First-principles data

compound; space group; system; theory; result
EuPt2; Fd-3m; (110) surface, ending in Pt over EuPt and, on the other side, ending in EuPt over Pt; r²SCAN; "avg. surface energy γ_s 1.57 J/m²; isotropic part of the mean tensile surface stress 1.1 N/m"
SrSbAsO6(10-10); P312, #149; 2 O termination above As and, on the other side, 2 O termination above Sb; r²SCAN; "avg. surface energy γ_s 1.33 J/m²; occupied surface-state level above the bulk VBM 0.50 eV; unoccupied surface-state depth (E_c − E_ss) 0.57 eV; isotropic part of the mean tensile surface stress 1.2 N/m"
La4Pd3Ga; Pmm2; (011) surface, ending in La over Ga and, on the other side, ending in La over Pd, Pd, La and La; r²SCAN; "avg. surface energy γ_s 1.13 J/m²; isotropic part of the mean tensile surface stress 0.2 N/m"
Sr2CaMoO6(001); P21/c, #14; 2 O termination above CaMo and, on the other side, O termination above 2 Sr; r²SCAN; "avg. surface energy γ_s 1.01 J/m²; occupied surface-state level above the bulk VBM 0.60 eV; isotropic part of the mean tensile surface stress 0.9 N/m"
PdAuF4(11-1); C2/c, #15; a half-occupied layer of F termination above Au and, on the other side, a half-occupied layer of F termination above F and F; r²SCAN; "avg. surface energy γ_s 0.24 J/m²; isotropic part of the mean tensile surface stress -0.1 N/m"
AuNb4P2S20; C2/c; (110) surface, ending in S over 3 S, Au2P (out of Au2P2), S (out of 3 S) and S and, on the other side, ending in 2 S (out of 3 S) over P (out of Au2P2) and S; r2SCAN+rVV10; "avg. surface energy γ_s 0.33 J/m²; isotropic part of the mean tensile surface stress 0.2 N/m"
LiIrSn4(110); I4/mcm, #140; Sn termination above LiIr and, on the other side, 2 Sn termination above Sn; r²SCAN; "avg. surface energy γ_s 0.70 J/m²; isotropic part of the mean tensile surface stress 1.5 N/m"
DyCo(CN)6(0001); P63/mmc, #194; a half-occupied layer of Co termination above 3 C; r²SCAN; "avg. surface energy γ_s 0.89 J/m²; occupied surface-state level above the bulk VBM 2.79 eV; unoccupied surface-state depth (E_c − E_ss) 1.69 eV; isotropic part of the mean tensile surface stress 0.2 N/m"
BaTi2O5(100); C2/m, #12; O termination above Ba and, on the other side, O termination above TiO; r²SCAN; "avg. surface energy γ_s 0.94 J/m²; occupied surface-state level above the bulk VBM 0.26 eV; isotropic part of the mean tensile surface stress 2.0 N/m"
AgInAl4Te8(001); C2, #5; a half-occupied layer of Te termination above Te and AgAl and, on the other side, a half-occupied layer of Te termination above Al, Te, Te and InAl; r2SCAN+rVV10; "avg. surface energy γ_s 0.56 J/m²; occupied surface-state level above the bulk VBM 0.36 eV; isotropic part of the mean tensile surface stress 0.2 N/m"
Zr3GeO8(112); I-42m, #121; 2 O termination above O and, on the other side, O termination above O and 2 O; r²SCAN; "avg. surface energy γ_s 1.44 J/m²; occupied surface-state level above the bulk VBM 0.96 eV; unoccupied surface-state depth (E_c − E_ss) 0.19 eV; isotropic part of the mean tensile surface stress 2.8 N/m"
Ba3Ga3Si(101); Imm2, #44; Ba termination above Si and, on the other side, Ga termination above Ba, Ga, Ba and Ga; r²SCAN; "avg. surface energy γ_s 0.71 J/m²; isotropic part of the mean tensile surface stress 0.2 N/m"
NiRu3Al4(011); Pmmm, #47; RuAl termination above RuAl and RuAl and, on the other side, NiAl termination above RuAl; r²SCAN; "avg. surface energy γ_s 2.69 J/m²; isotropic part of the mean tensile surface stress 1.3 N/m"
Sr2Cu3O4Cl2(103); I4/mmm, #139; Cu termination above O2Cl and, on the other side, O2Cl termination above Sr; r²SCAN; "avg. surface energy γ_s 0.70 J/m²; isotropic part of the mean tensile surface stress 0.3 N/m"
Sc6FeGa2; P-62m; (0001) surface, ending in Sc3Ga2 over Sc3Fe and, on the other side, ending in Sc3Fe over Sc3Ga2; r²SCAN; "avg. surface energy γ_s 1.30 J/m²; isotropic part of the mean tensile surface stress 1.0 N/m"
Ti6Rh7Al16(110); Fm-3m, #225; TiAl2 (out of Ti2Al2) termination above 2 Al and, on the other side, Ti (out of Ti2Al2) termination above Ti2Rh3Al8; r²SCAN; "avg. surface energy γ_s 1.87 J/m²; isotropic part of the mean tensile surface stress 2.0 N/m"